MgSe4Zn3 [P-43m, No. 215], H in an interstitial position (H_i), growth conditions giving the lowest defect formation energy by r²SCAN with HSE06 band edges => defect formation energy at the valence band maximum (q = +1) 0.57 eV, defect formation energy at the valence band maximum (q = -1) 4.03 eV
Au3Ir2Zr3 [P-62m, No. 189] by DFT (r2SCAN) => mean atomic volume 18.6 A^3/atom